First-principles data

Q: What does r2SCAN give for La<sub>5</sub>Ru<sub>2</sub>Sb (I4/mcm)?
A: The ⟨V<sub>Bader</sub>⟩(La) is 25.9 Å³, the ⟨V<sub>Bader</sub>⟩(Ru) is 28.9 Å³ and the ⟨V<sub>Bader</sub>⟩(Sb) is 41.7 Å³.

Q: What does r2SCAN give for CaMgAg (C2/m)?
A: The ⟨V<sub>Bader</sub>⟩(Ca) is 16.3 Å³, the ⟨V<sub>Bader</sub>⟩(Mg) is 18.0 Å³ and the ⟨V<sub>Bader</sub>⟩(Ag) is 42.0 Å³.

Q: What does r2SCAN give for Ti<sub>2</sub>PSe (R3m)?
A: The ⟨V<sub>Bader</sub>⟩(Ti) is 10.3 Å³, the ⟨V<sub>Bader</sub>⟩(P) is 21.3 Å³ and the ⟨V<sub>Bader</sub>⟩(Se) is 24.3 Å³.

Task: estimate the r²SCAN+rVV10 result for Rb<sub>4</sub>KCuSb<sub>2</sub> (R-3m).
Answer: ⟨V<sub>Bader</sub>⟩(Rb) 31.8 Å³, ⟨V<sub>Bader</sub>⟩(K) 26.6 Å³, ⟨V<sub>Bader</sub>⟩(Cu) 27.3 Å³ and ⟨V<sub>Bader</sub>⟩(Sb) 63.0 Å³

Q: What does r2SCAN give for YIrGa (Pnma)?
A: The ⟨V<sub>Bader</sub>⟩(Y) is 14.9 Å³, the ⟨V<sub>Bader</sub>⟩(Ir) is 26.3 Å³ and the ⟨V<sub>Bader</sub>⟩(Ga) is 15.7 Å³.

Task: estimate the r2SCAN result for Nb2AuSn (I4/mmm).
Answer: ⟨V<sub>Bader</sub>⟩(Nb) 15.8 Å³, ⟨V<sub>Bader</sub>⟩(Au) 22.1 Å³ and ⟨V<sub>Bader</sub>⟩(Sn) 19.4 Å³

Task: estimate the r2SCAN result for NaPdH<sub>2</sub> (P4/mmm).
Answer: ⟨V<sub>Bader</sub>⟩(Na) 8.2 Å³, ⟨V<sub>Bader</sub>⟩(Pd) 22.5 Å³ and ⟨V<sub>Bader</sub>⟩(H) 6.2 Å³

Task: estimate the r²SCAN+U+rVV10 result for RbTlWCl<sub>6</sub> (P-31c).
Answer: ⟨V<sub>Bader</sub>⟩(Rb) 29.5 Å³, ⟨V<sub>Bader</sub>⟩(Tl) 33.8 Å³, ⟨V<sub>Bader</sub>⟩(W) 13.0 Å³ and ⟨V<sub>Bader</sub>⟩(Cl) 32.2 Å³